1. GaAl5N5As (Cm, monoclinic): DFT (PBEsol) cell volume (24 atoms) 290.6 Å³, volume per atom 12.11 Å³
2. BiRuSc2O6 (R3, rhombohedral): SevenNet-l3i5 (machine-learned potential) cell volume (hexagonal axes) 384.8 Å³, number of formula units Z 3